First-principles data

r²SCAN+rVV10 predicts that FrCl5 (C2/m) has a hole effective mass at 19° from the a axis of 1.6 m_0, a hole eff. mass (19° from ab-plane normal) of 2.8 m_0 and a hole effective mass along b of 6.2 m_0.

r²SCAN+U gives Mo3ScZnO8 (Cc) a hole effective mass at 2° from the a axis of 2.4 m_0 and a hole eff. mass (2° from ab-plane normal) of 47 m_0.

r²SCAN predicts that YbSbO3 (R-3) has a hole effective mass in the ab plane of 7.8 m_0 and a c-axis hole effective mass of 1.2 m_0.

r²SCAN gives CoZnON (P4/nmm) a hole effective mass in the ab plane of 0.88 m_0 and a c-axis hole effective mass of 17 m_0.

r²SCAN+rVV10 gives pentahydroborite (CaB2O(OH)6·2H2O) a hole effective mass at 7° from the a axis of 9.1 m_0, a hole eff. mass (8° from ab-plane normal) of 20 m_0 and an effective hole mass at 12 degrees from the direction perpendicular to the a–c plane of 42 m_0.

r²SCAN+rVV10 gives SiAsCl (R3m) a hole effective mass in the ab plane of 0.35 m_0 and a c-axis hole effective mass of 24 m_0.

r²SCAN+U predicts that FeMg3Si2O8 (P21/c) has a hole effective mass at 3° from the a axis of 33 m_0.

r²SCAN+rVV10 predicts that PoCl6F2 (P-1) has a hole effective mass at 2° from the a axis of 2.1 m_0 and a mh* (3° from c) of 32 m_0.

r²SCAN+rVV10 predicts that CaTlNaCl6 (P-31c) has a hole effective mass in the ab plane of 20 m_0 and a c-axis hole effective mass of 2.1 m_0.

r²SCAN+rVV10 gives MnNa6Te4 (P63mc) a hole effective mass in the ab plane of 3.1 m_0 and a c-axis hole effective mass of 0.89 m_0.

r²SCAN gives ZrHoLiS4 (Imma) an a-axis hole mass mh,a of 0.44 m_0, a c-axis hole effective mass of 1.2 m_0 and a hole effective mass along b of 2.0 m_0.

r²SCAN predicts that Na2Cu2Si4O11·2H2O (P-1) has a hole effective mass along b of 5.8 m_0.

r²SCAN+rVV10 gives LiNpSnCl6 (P-31c) a hole effective mass in the ab plane of 26 m_0 and a c-axis hole effective mass of 21 m_0.

r²SCAN gives ErHoO2S (P3m1) a hole effective mass in the ab plane of 0.75 m_0 and a c-axis hole effective mass of 5.7 m_0.

r²SCAN+U+rVV10 gives VNICl3 (P-1) a hole effective mass mh* at 4° from [010] of 1.1 m_0, a hole effective mass along a direction 16° from [1−11] of 7.5 m_0 and a hole effective mass at 25° from the a axis of 14 m_0.

r²SCAN+rVV10 gives Sm2NdK3Se6 (C2/m) a hole effective mass along b of 0.53 m_0, an a-axis hole mass mh,a of 0.53 m_0 and an effective mass of holes along c* of 2.7 m_0.